Computed values

MgPtAl (P63/mmc) was studied in revTPSS, where its unit cell volume (Z = 2) equals 95.31 Å³.

Within PET-MAD-S 1.6 (machine-learned potential), SrB2S4 (I4/m) is found to have a conventional cell volume of 273.9 Å³ and a number of formula units Z of 2.

Within r2SCAN+rVV10, Tl6Ti2O7 (R-3) is found to have a conventional cell volume (hexagonal axes) of 824.8 Å³, a number of formula units Z of 3 and a volume per atom of 18.33 Å³.

HgIn (R-3m) was studied in PBE, where its unit-cell volume (hexagonal axes) equals 162.1 Å³ and its number of atoms in the cell equals 6.

YRe2SiC (Cmcm) was studied in PBEsol, where its unit-cell volume equals 306.6 Å³ and its number of formula units Z equals 4.

Within LDA, Ta2N (P63/mmc) is found to have a conventional cell volume (Z = 2) of 78.12 Å³.

Pt2IrTeSe5 (P2/m) was studied in r2SCAN, where its volume of the unit cell (Z = 2) equals 418.1 Å³.

BiSb3Te6 (Pm) was studied in PBE+D3(BJ), where its unit-cell volume (10 atoms) equals 321.0 Å³ and its volume per atom equals 32.10 Å³.

MoAl2 (P6422) was studied in PBEsol, where its cell volume V equals 135.8 Å³, its number of atoms in the cell equals 9 and its volume per atom equals 15.09 Å³.

In2Ga2N3Sb (P1) was studied in PBE, where its volume of the unit cell (8 atoms) equals 148.3 Å³ and its volume per atom equals 18.54 Å³.

Within r2SCAN, AlNb3O6 (R-3c) is found to have a cell volume V (hexagonal axes) of 657.0 Å³ and a number of formula units Z of 6.

Mg2PbZnTe4 (Pm) was studied in r2SCAN, where its unit-cell volume equals 272.8 Å³ and its number of atoms in the cell equals 8.

Ba2Ag3Se2Te2 (I4/mmm) was studied in r2SCAN, where its volume of the unit cell (18 atoms) equals 542.5 Å³.

Within r2SCAN+U, Na2CuNiO4 (P-1) is found to have a unit cell volume (16 atoms) of 158.6 Å³.

Mg3HgSe2Te2 (Pmmm) was studied in PBEsol, where its unit-cell volume equals 191.0 Å³, its number of formula units Z equals 1 and its volume per atom equals 23.87 Å³.

Within SevenNet-0 (machine-learned potential), HfTa4NbN6 (Cm) is found to have a unit cell volume (Z = 2) of 264.8 Å³.

Within PBEsol, Ta3NbRu4 (I4/mmm) is found to have a conventional cell volume (16 atoms) of 250.2 Å³ and a volume per atom of 15.64 Å³.

Fe2Cr3O8 (R3m) was studied in PBEsol, where its volume of the conventional unit cell (hexagonal axes, Z = 3) equals 404.4 Å³ and its volume per atom equals 10.37 Å³.

Within r2SCAN, YAlSi2 (P-3m1) is found to have a unit-cell volume (8 atoms) of 157.3 Å³.

NiAgCu3 (Imm2) was studied in PBEsol, where its cell volume V (Z = 2) equals 122.1 Å³ and its volume per atom equals 12.21 Å³.

ordered InP0.6As0.4 (Cm) was studied in GFN1-xTB (tight binding), where its cell volume V equals 542.5 Å³, its number of atoms in the cell equals 20 and its volume per atom equals 27.12 Å³.

TlAgI2 (P4/mmm) was studied in RPBE, where its volume of the unit cell equals 146.0 Å³ and its number of formula units Z equals 1.

Within MS-B86bl, BaCaAg4S4 (C2/m) is found to have a unit-cell volume of 457.8 Å³ and a number of formula units Z of 2.

NbTaGe (P4/nmm) was studied in OFR2, where its conventional cell volume equals 101.9 Å³ and its number of formula units Z equals 2.